Calculated properties

Crystal  Space group  Case  Theory  Electron-phonon coupling constant λ
Sc₄BS₃  No. 65  -  linear response in r²SCAN  0.22
Sc2Ni2Zn  P4/m  spin-orbit: if heavy  linear response in r²SCAN  0.53
ZrTi3As4  P3m1  -  linear response in r²SCAN  0.206